Calculated properties

Calculations on the crystalline WYN₂–a-ZrO₂ interface, with 4.5 interfacial O atoms per nm² with DFT-r2SCAN (remark: a learned potential made the glass; this method failed its lab check) yield an effective work function (EWF) of 3.663 eV.

With DFT-r2SCAN, we obtain for AlTl on amorphous SiO2 (remark: a learned potential made the glass) an effective work function (EWF) of 3.786 eV, a vacuum work function of the separated metal slab of 3.739 eV and an unrelaxed W_sep of 0.118 J/m².